* NiHf$_{2}$Si$_{3}$ [Fmmm]: DFT-r2SCAN unit-cell volume 735.3 Å³, number of atoms in the cell 48